Calculations on C14H9ClN2 (space group P21, #4) with r2SCAN+rVV10 shifted to the HSE06 gap yield a n at 589 nm along the indicatrix axis 36° from the crystallographic c axis of 2.00, an index of refraction along b at a wavelength of 589 nm of 2.15 and a n(589 nm) at 50° from the a axis of 2.16. Calculations on PdSnS4 (space group P2/m) with r2SCAN+rVV10 yield a Pd 4d orbital occupancy per atom of 8.5, a Pd 4d-band center vs. VBM (occupied states) of -4.19 eV, a Sn 5s orbital occupancy per atom of 1.2, a Sn 5s-band center vs. VBM (occupied states) of -8.09 eV, a Sn 5p orbital occupancy per atom of 2.0 and a S 3p orbital occupancy per atom of 4.4. With r2SCAN+rVV10, we obtain for C4H14Al2N2O10P2 (space group P21/c, #14) a bulk/shear modulus ratio of 1.48, a longitudinal speed of sound of 5.69 km/s, a S-wave velocity VS of 3.39 km/s, an average acoustic velocity of 3.76 km/s, a Debye temperature TD of 554 K and a κph,min of 1.7 W/m·K. Calculations on electrons in Sr3CrN3 (space group P63/m) with r2SCAN + spin-orbit coupling (remark: The undoped crystal's own electrons and holes change the coefficient by 10 μV/K or more up to 10²⁰ per cm³ at 300 K, up to 10²¹ at 600 K and up to 10²¹ at 900 K, and the second set's often at heavier doping and lower temperature too. Those values, of which some even have their sign reversed, hang on the overlap, and on giving electrons and holes the same relaxation time. r2SCAN can close a real gap. HSE06 gives these bands no gap) yield a S (300 K, doping 1e+18 cm⁻³) of -5 uV/K, a S (300 K, doping 1e+19 cm⁻³) of -5 uV/K, a S (300 K, doping 1e+20 cm⁻³) of -4 uV/K and a S (300 K, doping 1e+21 cm⁻³) of 6 uV/K. With HSE06 + spin-orbit coupling, we obtain for GeAsP (space group P21) a σ/τ at zero doping and T = 900 K of 0.0018 ×10¹⁸ per Ω m s. Calculations on Ga6 Hf1 Zr1 (space group P4/mmm, #123) with DFT (r2SCAN) yield a ΔHf of -0.42 eV atom⁻¹. Calculations on Ga1 In1 Mg1 Zr1 (space group Pmmm, #47) with DFT (r2SCAN) yield a mean interband ε″ (800–2500 nm) of 17. Calculations on Fe8 Hf3 V1 (space group R3m, #160) with DFT (r2SCAN) yield a partial DOS of Hf 5d states at EF per eV and Hf atom of 0.53, a partial DOS of V 3d states at EF per eV and V atom of 1.20 and a partial DOS of Fe 3d states at EF per eV and Fe atom of 0.52. Calculations on As3 Ir4 La2 P1 (space group P-4m2, #115) with DFT (r2SCAN) yield a volume per atom of 18.3 Å³/atom. Calculations on Al2 Ga1 Rh6 Zn3 (space group Cmmm, #65) with DFT (r2SCAN) yield a crystallographic density Dx of 9.783 g/cc, an average nearest-neighbor distance of 2.567 Å, a length of lattice vector a of 4.210 Å, a lattice constant b of 12.63 Å, a unit-cell edge length c of 5.984 Å and an avg. NN distance at the Rh site (8 neighbors) of 2.583 Å. Calculations on CaY3Zn2 (space group P4/mmm) with DFT (r2SCAN) yield an ε1 at 633 nm of -4.4 and an absorptive part ε2 of the complex permittivity for 633 nm light of 15. Calculations on In1 Sc2 Se4 (space group Cmcm, #63) with DFT (r2SCAN) yield a net spin moment of 0.00 μB/atom.